formula; space group; theory; E_above_hull [meV atom⁻¹]; cohesive energy E_c [eV per atom]; DOS at the Fermi level [per eV per atom]; bare electronic specific heat coefficient γ [mJ/(mol K²)]; mass per unit volume [g cm⁻³]
Ti4V2Zn3C3; C2/c, monoclinic; DFT (r2SCAN); 39; 5.19; 0.46; 13.0; 5.61